Q: What does r2SCAN meta-GGA give for tetragonal InNi$_2$Pt$_3$ (P4/mmm, No. 123) (with the lattice vectors of Pt$_3$Ni$_2$Au) (remark: doubtful: the result may have an error that comes from the set-up or the analysis)?
A: The lowest optical phonon at the zone centre (negative if imaginary) is -55.21 cm⁻¹.

Q: What does HSE06 hybrid DFT give for tetragonal Ni$_2$RuFeY$_4$ (I4/mmm, No. 139)?
A: The lowest optical phonon at the zone centre (negative if imaginary) is 91.38 cm⁻¹.

Task: estimate the HSE06 hybrid DFT result for cubic MoAs$_2$ (molybdenum diarsenide) (Fd$\bar{3}$m, No. 227).
Answer: lowest optical phonon at the zone centre (negative if imaginary) -81.18 cm⁻¹

Q: What does DFT-LDA give for orthorhombic SnZrO$_4$ (Cmmm, No. 65) (pressurized to 2 GPa)?
A: The lowest optical phonon at the zone centre (negative if imaginary) is 87.63 cm⁻¹.

Q: What does r2SCAN meta-GGA give for tetragonal Al$_6$Pt$_4$RhIr (I4/mmm, No. 139)?
A: The lowest optical phonon at the zone centre (negative if imaginary) is 37.23 cm⁻¹.

Q: What does r2SCAN meta-GGA give for orthorhombic Cd$_3$Mg$_2$S$_4$Se (Imm2, No. 44)?
A: The lowest optical phonon at the zone centre (negative if imaginary) is 41.18 cm⁻¹, the mean electronic relative permittivity is 4.833 and the long-wavelength refractive index (mean over directions) is 2.199.

Q: What does DFT (PBEsol) give for rhombohedral Ga$_4$HgAs$_4$Se (R3m, No. 160)?
A: The lowest optical phonon at the zone centre (negative if imaginary) is 23.37 cm⁻¹.

Q: What does DFT (PBEsol) give for rhombohedral BiScBa$_2$O$_6$ (R$\bar{3}$, No. 148) (+2% equibiaxial strain in (0001))?
A: The lowest optical phonon at the zone centre (negative if imaginary) is 58.16 cm⁻¹.

Task: estimate the rVV10 result for trigonal GaInSeTe (P3m1, No. 156) (-1.5% biaxial (0001) strain at constant perpendicular cell length).
Answer: lowest optical phonon at the zone centre (negative if imaginary) 17.13 cm⁻¹

Task: estimate the PET-OMat-S (machine-learned potential) result for Sc4IrAu (P4/mmm).
Answer: lowest optical phonon at the zone centre (negative if imaginary) 53.24 cm⁻¹

Task: estimate the Stillinger-Weber (force field) result for tetragonal Hg$_4$SSe$_2$Te (I$\bar{4}$2m, No. 121).
Answer: lowest optical phonon at the zone centre (negative if imaginary) 59.94 cm⁻¹

Q: What does DFT (PBEsol) give for CuMoSe4 (P-1)?
A: The lowest optical phonon at the zone centre (negative if imaginary) is 66.72 cm⁻¹.

Q: What does DFT (PBEsol) give for cubic GaIr$_2$Ti (Fm$\bar{3}$m, No. 225)?
A: The lowest optical phonon at the zone centre (negative if imaginary) is -42.16 cm⁻¹.

Q: What does r2SCAN meta-GGA give for MgCdSi2P4 (I-4)?
A: The lowest optical phonon at the zone centre (negative if imaginary) is 92.03 cm⁻¹.

Q: What does DFT (PBEsol) give for monoclinic LaSr$_2$NaSe$_4$ (P2/m, No. 10)?
A: The lowest optical phonon at the zone centre (negative if imaginary) is 60.99 cm⁻¹, the mean electronic relative permittivity is 5.878 and the long-wavelength refractive index (mean over directions) is 2.424.

Task: estimate the SevenNet-l3i5 (machine-learned potential) result for rhombohedral SnCdBr$_6$ (R$\bar{3}$, No. 148).
Answer: lowest optical phonon at the zone centre (negative if imaginary) 27.69 cm⁻¹

Q: What does r2SCAN meta-GGA give for orthorhombic Cu$_2$PtNiSr$_4$P$_4$ (Imm2, No. 44)?
A: The lowest optical phonon at the zone centre (negative if imaginary) is 77.96 cm⁻¹.

Task: estimate the SevenNet-0 (machine-learned potential) result for rhombohedral ZnCd$_3$SeTe$_3$ (R3m, No. 160) (-0.75% equibiaxial strain in (10$\bar{1}$0)).
Answer: lowest optical phonon at the zone centre (negative if imaginary) 22.96 cm⁻¹

Task: estimate the HSE06 hybrid DFT result for ZnNi2AuN (No. 123) (keeping the MgNi2AuN lattice) (remark: doubtful).
Answer: lowest optical phonon at the zone centre (negative if imaginary) 103.3 cm⁻¹

Task: estimate the DFT (PBEsol) result for monoclinic CdZn$_2$HgSSe$_3$ (Cm, No. 8) (-1.5% equibiaxial strain in (001)).
Answer: lowest optical phonon at the zone centre (negative if imaginary) 23.41 cm⁻¹

Q: What does PET-OMAD-S+D3(BJ) (machine-learned potential) give for monoclinic ScAsSe$_3$ (P2$_1$/m, No. 11)?
A: The lowest optical phonon at the zone centre (negative if imaginary) is 58.29 cm⁻¹.

Q: What does PET-OMAD-S (machine-learned potential) give for triclinic Be$_4$Cd$_2$Se$_3$S$_3$ (P1, No. 1)?
A: The lowest optical phonon at the zone centre (negative if imaginary) is 61.08 cm⁻¹.

Task: estimate the optB88-vdW result for cubic AuMg$_2$As (Fm$\bar{3}$m, No. 225).
Answer: lowest optical phonon at the zone centre (negative if imaginary) 56.14 cm⁻¹

Task: estimate the HSE12s+SOC result for L10 PtV (+2% equibiaxial strain in (001)).
Answer: lowest optical phonon at the zone centre (negative if imaginary) 173.3 cm⁻¹